* MoSSe in Pmma: PET-OMat-S+D3(BJ) (machine-learned potential) cell volume 222.9 Å³, number of formula units Z 4, volume per atom 18.57 Å³
* Pt5Au4 in I4/mmm: EAM (force field) cell volume 305.8 Å³, number of formula units Z 2
* InAuPd₄ in C2/m: DFT (PBEsol) cell volume (12 atoms) 187.8 Å³
* Lu₂O₂CN₂ in P3̄m1: DFT (r2SCAN) cell volume (7 atoms) 91.56 Å³
* Ag₅Ti in P4/mmm: EAM (force field) cell volume 103.7 Å³, number of atoms in the cell 6, volume per atom 17.29 Å³
* Zn₂Pd₃AgMg₂ in Fmmm: SG4 cell volume 476.2 Å³, number of atoms in the cell 32
* Sn₂TiKO₆ in Amm2: DFT (PBEsol) cell volume 387.1 Å³, number of atoms in the cell 20, volume per atom 19.35 Å³
* BiMg₇ in P6̄m2: DFT (r2SCAN) cell volume 187.0 Å³, number of formula units Z 1
* Sn₄SSe₂Te in Pm: rev-vdW-DF2 cell volume 226.1 Å³, number of formula units Z 1
* InLuS₂ in P6₃/mmc: hybrid DFT (HSE06) cell volume 198.3 Å³, number of atoms in the cell 8
* Pb2MgSSe2 in Imm2: MACE-MPA-0 (machine-learned potential) cell volume 313.1 Å³, number of formula units Z 2, volume per atom 26.09 Å³
* NiCoMn₂Ba₂P₄ in C222: MACE-MPA-0 (machine-learned potential) cell volume (20 atoms) 369.0 Å³
* ZnCdBeTe₃ in P3m1: DFT (r2SCAN) cell volume (6 atoms) 172.2 Å³
* Au₂Ca₂STeF₂ in P4mm: r2SCAN+rVV10 cell volume 148.6 Å³, number of formula units Z 1, volume per atom 18.58 Å³
* Mn₂MgO₄ in I4₁/amd: r2SCAN+U cell volume (Z = 4) 306.0 Å³, volume per atom 10.93 Å³
* RuSrGe₃ in I4mm: LAK cell volume (Z = 2) 210.5 Å³